DFT results

Compound & Space group & Method & Color coordinate L* & a* value & CIELAB b* & CIELAB chroma C* \\
\hline
AuGaNb & P2$_1$/m & r²SCAN & 78 & -1 & 2 & 2 \\
HfIr$_2$LaNb & I$\bar{4}$m2 & r²SCAN & 77 & -2 & 9 & 9 \\
NiP$_2$Zr$_6$ & P$\bar{6}$2m & r²SCAN & 79 & -2 & 4 & 4 \\
Mg3Pt & P63cm & r²SCAN & 84 & -1 & 0.00 & 1 \\
Al$_2$CuLaPt & P4/nmm & r²SCAN & 80 & 4 & 8 & 9 \\
NaRu2P2 & I4/mmm & r²SCAN & 72 & -6 & 3 & 7 \\
BNi$_2$Pd & Cmcm & r²SCAN & 82 & -1 & 9 & 9 \\
CaNi$_2$Sb$_2$ & C2/m & r²SCAN & 72 & 6 & 11 & 13 \\
AuIn$_4$IrY$_2$ & Amm2 & r²SCAN & 78 & 2 & 3 & 3 \\
SnNbSe2 & P63/mmc & r²SCAN & 70 & 4 & -3 & 5 \\
Ba2AgAu3Ge4 & P-4m2 & r²SCAN & 74 & 7 & 5 & 9 \\
Ag$_6$Al$_6$Sr & Immm & r²SCAN & 85 & 1 & 1 & 1 \\
Ge$_3$PSe$_4$Y$_8$ & R$\bar{3}$m & r²SCAN & 65 & 2 & 4 & 4 \\
V4SnGeC2 & P-6m2 & r²SCAN & 76 & 0.00 & 5 & 5 \\
Ir2CuZn3 & Cmmm & r²SCAN & 79 & 0.00 & 4 & 4 \\
AuBaSr & I4mm & r²SCAN+rVV10 & 82 & 0.00 & 18 & 18 \\
B$_2$GeNi$_5$Zn$_2$ & P4/mbm & r²SCAN & 77 & 1 & 8 & 8 \\
BaCuS3 & P21 & r²SCAN+rVV10 & 48 & -3 & -2 & 4 \\
AgCu2MnS4 & I-42m & r²SCAN & 54 & -10 & -11 & 15 \\
Zr3IrCu2Al3 & P-62m & r²SCAN & 77 & 1 & 5 & 5 \\
AgZnZr & P$\bar{6}$m2 & r²SCAN & 85 & 0.00 & 2 & 2 \\
CuMnSb & F$\bar{4}$3m & r²SCAN & 75 & 1 & -6 & 7 \\
AuCoSc$_2$ & P4/mmm & r²SCAN & 69 & 3 & -4 & 5 \\
CaLaRh$_4$ & F$\bar{4}$3m & r²SCAN & 81 & 8 & 9 & 12 \\